At the r²SCAN+rVV10 level, a Co2MnGe(110)/InGaAs2(100) [zincblende (110)] junction (remark: this method failed a lab check: work of separation) shows a work of separation of 2.09 J/m². According to r²SCAN+rVV10, Fm-3m NiSi2(110) on Pm-3m NbRh3(110) has a work of separation of 4.43 J/m², a shortest distance across of 2.31 Å and a contact potential of 0.44 eV. According to r²SCAN+rVV10, Fm-3m CaO(100) on Pm-3m SrTiO3(100) has a work of separation of 1.27 J/m², a shortest distance across of 2.14 Å and an interface dipole of -2.45 eV. According to r²SCAN+rVV10, R-3m BaGeF6(11-20) on F-43m AlSb(100) has a work of separation of 0.31 J/m², a shortest distance across of 2.00 Å and an interface dipole of -1.47 eV. According to r²SCAN+rVV10, a KF(100)/CdCN2(01-12) junction has a work of separation of 0.363 J/m², a shortest distance across of 2.32 Å and an interface dipole of -0.954 eV. At the r²SCAN+rVV10 level, a Sr(10-10)/BaWO4(112) junction, fit 3 (remark: this method failed a lab check: work of separation) shows a work of separation of 0.747 J/m². According to r²SCAN+rVV10, a ZnSe(100)/InGaN2(100) [wurtzite (11-20)] junction has a work of separation of 1.55 J/m², a shortest distance across of 1.92 Å and an interface dipole of 0.0435 eV. At the r²SCAN+rVV10 level, an Ag(111)/ZrCoBi(110) junction, fit 3 (remark: this method failed a lab check: work of separation) shows a work of separation of 2.06 J/m². According to r²SCAN+rVV10, a MgCO3(10-14)/CuBS2(110) junction has a work of separation of 0.342 J/m², a shortest distance across of 1.54 Å and an interface dipole of -0.664 eV. According to r²SCAN+rVV10, an InSb(110)/Pb2O3(100) junction has a work of separation of 0.50 J/m², a shortest distance across of 1.97 Å and an interface dipole of 0.33 eV. According to r²SCAN+rVV10, I4/mmm TiAl3(112) on Im-3m W(110), fit 2 has a work of separation of 4.90 J/m², a shortest distance across of 2.65 Å and a contact potential of -0.807 eV. At the r²SCAN+rVV10 level, a Li3As(0001)/cubic ZrO2(111) junction shows a work of separation of 0.61 J/m², a shortest distance across of 2.01 Å and an interface dipole of -0.47 eV.